Calculated properties

crystal	symmetry	system	theory	remark	highest-frequency Γ mode without LO–TO splitting [1/cm]
corundum-type V2O3	R-3c	-1.2% biaxial strain in the (10-10) plane	GGA-PBEsol	doubtful; without LO-TO splitting	649
Lu3H3I2ClBr3	Cm	-	PET-OMat-S+D3(BJ) (machine-learned potential)	without LO-TO splitting	1185
ScRhTe	F-43m	-	rev-vdW-DF2	without LO-TO splitting	212
Hg4MgSe2Te3	#160	-	r²SCAN	without LO-TO splitting	260
6H-perovskite Ru2DyBa3O9	-	-	r²SCAN	without LO-TO splitting	797
copper selenophosphate	#215	-1% biaxial strain parallel to (001)	GGA-PBEsol	without LO-TO splitting	312
bismuth selenide chloride	#186	using the BiSeBr cell parameters	vdW-DF-cx	without LO-TO splitting	209
N2H7VO5P	#4	-	r2SCAN+U+rVV10	without LO-TO splitting	3501